compound & symmetry & theory & result \\
\hline
La6IrTe2 & P-62m & r2SCAN meta-GGA & unit-cell volume 278.0 Å³; number of formula units Z 1 \\
PdAg7 & Fm-3m, no. 225 & TPSS & unit-cell volume 534.7 Å³; number of atoms in the cell 32; volume per atom 16.71 Å³ \\
Sn2Te5 & R-3m, no. 166 & vdW-DF-cx & unit-cell volume (hexagonal axes, 21 atoms) 663.6 Å³ \\
CsRbSnF6 & P3m1, no. 156 & DFT (PBEsol) & unit-cell volume (Z = 1) 162.8 Å³ \\